Gd2SnI2 in P-3m1 was studied in r²SCAN+rVV10 (remark: without LO-TO splitting), where its highest Γ-point phonon frequency equals 163 cm^-1.
Within r²SCAN, NaCe3GeS7 in P6_3 is found to have a n(S 3p) per atom summed over filled states of 4.7 and a centre of gravity of the occupied S 3p states with respect to the top of the valence band of -3.03 eV.
Within r²SCAN, CoCu14Al in Amm2 is found to have a volume per atom of 11.6 Å^3/atom.
Within r²SCAN, CTAS (Ca3Al3TaSi2O14) (temperature: 300 K) is found to have a cubic anharmonicity of the forces at classical thermal amplitudes as a percentage of the harmonic term of 14, a percentage contribution of four-phonon processes to the scattering of heat-carrying phonons of 21 and a tunnelling contribution as a percentage of thermal conductivity of 41.
SbPS4 in P-1 was studied in r²SCAN+rVV10, where its energy above the ground-state hull equals 0.0 meV atom⁻¹, its cohesive energy of the solid equals 3.43 eV/atom, its calculated density equals 3.03 g cm⁻³ and its heat of formation with spin-orbit effects included equals -0.314 eV/atom.
Within LDA, an As substitutional on Si (next to 1 Fe, 7 Hf and 1 Si) in Hf2FeSi2 in C2/m (1/12 substitution) (remark: doubtful: it includes the strain energy of another functional's geometry) is found to have a substitution energy of 0.06 eV.
Ca3AlN in Pm-3m was studied in r²SCAN, where its bulk modulus K equals 54 GPa.
Within r²SCAN+rVV10, Bi2Sn4Se7 in C2/m is found to have a DOS at E_F with SOC of 0.08 per eV per atom.
CuMnRhSe4 in Imma was studied in r²SCAN, where its ΔH_f equals -0.57 eV/atom.
Within r²SCAN, CaCuIn in P-62m is found to have a Re ε_r at 633 nm wavelength of -8.5 and an imaginary part of the dielectric function at 633 nm of 16.
A H interstitial in chalcopyrite BeSiAs2 was studied in the study of a defect in HSE06 (with r²SCAN+rVV10's lattice and size correction), where its HSE06 donor charge transition level below the conduction band minimum equals 0.76 eV, its HSE06 defect acceptor level above the VBM equals 0.89 eV, its deepest defect energy level above the VBM or below the CBM, whichever is closer (DFT-HSE06) equals 0.76 eV and its HSE06 formation energy of H_i⁺ at the VBM (H2 gas reference) equals 1.35 eV.
Within r²SCAN, Ca3ScAl8 in P3m1 is found to have an energy width ΔE of the hyperbolic window of 0.00 eV and a ⟨ε_2^inter⟩ (800–2500 nm) of 41.
Within r²SCAN+rVV10, non-crystalline Hf0.52Si0.32La0.16O1.4N0.35 (remark: a learned potential made the glass) is found to have a κ_min (Cahill-Pohl, 300 K) of 0.88 W/mK, a Cahill-Pohl minimum thermal conductivity at high temperature of 0.98 W/mK, a longitudinal sound velocity v_l of 4.85 km/s and a transverse sound velocity of 2.52 km/s.
Zr8O2N3 in C2/m was studied in r²SCAN, where its net spin moment equals 0.00 Bohr magnetons per atom.
Within r²SCAN+U, MgV2(AsO4)2F2 in P1 is found to have a shear modulus μ of 29 GPa and an E-modulus of 77 GPa.
Within rVV10, NiSe6I2 in P-1 is found to have a volume per atom of 28.4 Å^3/atom.